Simulation summary

| Crystal | Space group | Method | Remark | Result |
|---|---|---|---|---|
| CsCr2TiO8 | C2/m | r²SCAN+U | - | spontaneous magnetization 0.056 T; spin polarization of the density of states at the Fermi level 100 % |
| Tl3SbS4 | P-1 | r²SCAN+rVV10 | - | elastic stiffness constant C11 45.6 GPa; elastic stiffness constant C12 15.4 GPa; elastic stiffness constant C13 12.2 GPa; elastic stiffness constant C22 41.7 GPa; elastic stiffness constant C23 13.6 GPa; elastic stiffness constant C33 37.2 GPa |
| Ba2ErCl7 | P21/c | r²SCAN+rVV10 | 4f levels left out | distance to the convex hull 0.0 meV per atom; crystallographic density Dx 4.20 g/cm^3 |
| Ca2RhSnO6 | P21/c | DFT-r2SCAN | - | net magnetization 0.00 μB per atom |